First-principles data

Al4Ni3Ag (R-3m, #166) | SevenNet-0 (machine-learned potential) | unit cell volume (hexagonal axes) 333.0 Å³ | number of formula units Z 3 | volume per atom 13.88 Å³
ThBi2 (P4/nmm, #129) | r2SCAN+rVV10 | cell volume V (Z = 2) 190.4 Å³ | volume per atom 31.74 Å³
iodine (P3_121, #152) | DFT (PBE) | conventional cell volume (6 atoms) 287.3 Å³
PdPtZn2 (P4/mmm) | DFT (PBEsol) | unit-cell volume (Z = 1) 55.28 Å³
stannite Ag2CdSnS4 | DFT (PBEsol) | conventional cell volume 378.3 Å³ | number of formula units Z 2
HgWO4 (C2/c) | DFT (PBEsol) | conventional cell volume (Z = 4) 341.6 Å³ | volume per atom 14.23 Å³
HfIrPd2 (P4/mmm, #123) | r2SCAN meta-GGA | volume of the unit cell 62.44 Å³ | number of formula units Z 1
LaAlCl6 (Fm-3m) | PET-MAD-S 1.6 (machine-learned potential) | cell volume V 1060 Å³ | number of atoms in the cell 32 | volume per atom 33.12 Å³
MnP-type nickel germanide | AM05 | unit-cell volume 104.7 Å³ | number of formula units Z 4
Ba6Sn7S20 (C2/c, #15) | r2SCAN+rVV10 | volume of the conventional unit cell 3614 Å³ | number of atoms in the cell 132 | volume per atom 27.38 Å³
sodium orthoniobate (P2/c, #13) | DFT (PBE) | cell volume (Z = 2) 200.5 Å³
Mg4Zr3 (I4/mmm, #139) | r2SCAN+rVV10 | unit cell volume 313.3 Å³ | number of formula units Z 2
Al3BP3N (Pmm2, #25) | r2SCAN+D3(BJ) | volume of the unit cell (16 atoms) 246.3 Å³ | volume per atom 15.39 Å³
AlMoC2 (P-6m2, #187) | DFT (PBE) | volume of the conventional unit cell (4 atoms) 46.46 Å³
Y6CoBi2 (P-62m, #189) | r2SCAN meta-GGA | unit-cell volume (9 atoms) 253.0 Å³
BaCuGe2 (R-3m) | r2SCAN meta-GGA | volume of the unit cell (hexagonal axes, 12 atoms) 274.7 Å³
LiTi2As3 (P-4m2) | rSCAN | unit cell volume (Z = 1) 97.76 Å³
La2PoI2 (P-3m1) | r2SCAN+rVV10 | volume of the conventional unit cell 198.9 Å³ | number of formula units Z 1
Mg3ZnO4 (Pm-3m, #221) | DFT (PBE) | volume of the conventional unit cell 79.07 Å³ | number of formula units Z 1
C6H10N2O4 (Ibam) | r2SCAN+rVV10 | volume of the unit cell 679.4 Å³ | number of formula units Z 4
BaSr2Au2 (P4/mbm, #127) | r2SCAN meta-GGA | conventional cell volume (10 atoms) 336.3 Å³
MgNbO3 (Cmcm) | r2SCAN meta-GGA | cell volume V 305.3 Å³ | number of formula units Z 4 | volume per atom 15.26 Å³
Ni3N (P6322) | PET-OMat-S (machine-learned potential) | unit cell volume 78.73 Å³ | number of atoms in the cell 8
copper iron selenide (P3m1, #156) | DFT (PBE) | unit-cell volume 86.20 Å³ | number of atoms in the cell 4